When Al2Se2S (space group Imm2, #44) is calculated with r2SCAN+rVV10, the hull distance is 19 meV per atom, the cohesive energy is 4.26 eV per atom and the density is 3.40 g cm⁻³.